{"compound": "Ca₂AgZn₄Si₃", "space_group": "P4̄m2, no. 115", "method": "r2SCAN", "absorptive part of the interband relative permittivity at 3 eV": 21, "absorptive part of the interband relative permittivity at 5 eV": 7.1}
{"compound": "Zn(0001)/C49-structured TiSi₂(010)", "method": "r²SCAN+rVV10", "work of separation (WoS) [J m⁻²]": 2.01, "Young contact angle θY [degrees]": 0, "equilibrium interfacial distance d0 [Å]": 1.87}
{"compound": "Fr₃P₂Cl₉", "space_group": "P3̄m1, no. 164", "method": "r²SCAN+rVV10", "in-plane electron effective mass m*ab [m0]": 0.69, "electron mass parallel to the c-axis [m0]": 0.61}
{"compound": "WMo₄Si₃", "space_group": "I4/mcm, no. 140", "method": "r2SCAN", "maximum ρλ over the transport axes [×10⁻¹⁶ Ω m²]": 19.2}
{"compound": "ordered ZnS₀.₈Te₀.₂", "space_group": "R3m, no. 160", "method": "GW (G₀W₀@r²SCAN)", "computed band-gap energy [eV]": 1.41}
{"compound": "WSeS (tungsten sulfoselenide)", "space_group": "P3̄m1, no. 164", "method": "r²SCAN+rVV10", "mean αL (1000 K) [×10⁻⁶ K⁻¹]": 7.8, "mean αL (1300 K) [×10⁻⁶ K⁻¹]": 7.9}
{"compound": "BaAu₅", "space_group": "P6/mmm, no. 191", "method": "r2SCAN", "density of states at the Fermi energy including spin-orbit interaction [per eV per atom]": 0.49}
{"compound": "La₂CuAu₂", "space_group": "C2/m, no. 12", "system": "(313̄) facet", "method": "r2SCAN", "vacuum work function [eV]": 3.00}